[HSE] silicon, O–Au complex (O_i–Au_Si) (remark: shallow levels aren't counted): most positive stable charge state = 1 e, lowest stable net charge = -1 e
[HSE] monoclinic HfO2 (P21/c), N on O's site next to interstitial Cu (remark: the host may rearrange around N_O–Cu_i(+6); N_O–Cu_i(+6) may not be converged; shallow levels aren't counted): most positive stable charge state = 6 e